Calculated properties

Crystal  Space group  Method  Remark  Result
Zr$_2$Nb$_2$SnGe  Cmcm  HSE  -  unit-cell volume 474.7 Å³; number of formula units Z 4; volume per atom 19.78 Å³
chalcopyrite MgSiAs$_2$  -  r2SCANh  -  cell volume (16 atoms) 371.8 Å³
K2ScSbTe4  P2/m  SevenNet-0+D3(BJ) (machine-learned potential)  -  unit cell volume (Z = 1) 264.4 Å³
Bi4SSeTe4  Cm  rVV10  -  cell volume 666.6 Å³; number of atoms in the cell 20; volume per atom 33.33 Å³
TaMo3S5Te3  Pm  PBE+D3(BJ)  -  cell volume V 240.3 Å³; number of atoms in the cell 12
Ba$_2$BiTaO$_6$  P4/mmm  GGA-PBE  -  unit cell volume (Z = 1) 162.4 Å³
C8H24InPSi2  P-1  r2SCAN+rVV10  -  unit cell volume (72 atoms) 707.8 Å³
MgInGaO$_4$  P4$_1$22  r2SCANh  -  cell volume V (Z = 4) 311.9 Å³
ScNbSi$_2$  Pmn2$_1$  PET-MAD-S 1.6 (machine-learned potential)  -  cell volume V 131.0 Å³; number of formula units Z 2
HfSiGe$_2$O$_8$  C2/m  MACE-MPA-0 (machine-learned potential)  -  cell volume V (24 atoms) 237.3 Å³
Mg$_4$HfSnO$_8$  F$\bar{4}$3m  GGA-PBEsol  -  unit cell volume (Z = 4) 634.8 Å³
Ca$_2$FeI$_6$  Fm$\bar{3}$m  GGA-PBE  -  volume of the conventional unit cell (36 atoms) 1262 Å³; volume per atom 35.06 Å³
CaCuSb  P63/mmc  GGA-PBEsol  -  unit-cell volume (Z = 2) 135.2 Å³; volume per atom 22.53 Å³
AgReN$_2$  P$\bar{6}$m2  r²SCAN  -  volume of the conventional unit cell 46.96 Å³; number of formula units Z 1; volume per atom 11.74 Å³
MgAs$_2$  I4$_1$22  r²SCAN  -  unit cell volume 289.6 Å³; number of atoms in the cell 12
TlBa2PrCu2O7  #123  r²SCAN  -  unit-cell volume 191.9 Å³; number of atoms in the cell 13
Y$_2$LuGaN  P4/mmm  r2SCAN+SOC  -  cell volume V (Z = 1) 102.8 Å³
NaCrOF3  P21  PBE+U  -  conventional cell volume 163.8 Å³; number of atoms in the cell 12; volume per atom 13.65 Å³
VNbS$_4$  Cmmm  MACE-MPA-0 (machine-learned potential)  -  unit cell volume 227.6 Å³; number of atoms in the cell 12
Mg$_4$PBr$_5$  P$\bar{6}$2m  r²SCAN  -  unit-cell volume 281.6 Å³; number of formula units Z 1
VN  P4/nmm  SevenNet-l3i5 (machine-learned potential)  -  volume of the unit cell 34.76 Å³; number of atoms in the cell 4
C$_{20}$H$_{16}$Br$_2$CuN$_8$S$_2$  P$\bar{1}$  r2SCAN+rVV10  -  unit cell volume (49 atoms) 551.2 Å³
rock-salt SnSe  -  PET-OMAD-S (machine-learned potential)  -  conventional cell volume 210.3 Å³; number of formula units Z 4
MgNi$_2$O$_3$  Fm$\bar{3}$m  HSE  -  unit cell volume (Z = 36) 1976 Å³
Hg$_7$SeTe$_6$  R3m  DFT-LDA  -  unit cell volume (hexagonal axes, 42 atoms) 1390 Å³
Cd$_4$S$_3$Se  Cm  PET-OMat-S (machine-learned potential)  -  cell volume V (16 atoms) 432.7 Å³; volume per atom 27.04 Å³
MoMnCu$_6$  P$\bar{6}$m2  r²SCAN  not the ground state  volume of the conventional unit cell (Z = 1) 100.5 Å³
Hg$_2$SeTe  R3m  r2SCAN+rVV10  doubtful  volume of the unit cell (hexagonal axes, 12 atoms) 311.2 Å³; volume per atom 25.93 Å³
delta′-NbN  P63/mmc  GGA-PBEsol  -  cell volume (Z = 2) 41.70 Å³
YGe  P2$_1$/m  r²SCAN  -  cell volume V 90.93 Å³; number of atoms in the cell 4; volume per atom 22.73 Å³
Pb$_2$CdSnTe$_4$  R3m  HSE  -  volume of the conventional unit cell (hexagonal axes, 24 atoms) 772.1 Å³
Rb$_2$PdC$_2$  P$\bar{3}$m1  HSE  -  unit cell volume (5 atoms) 134.5 Å³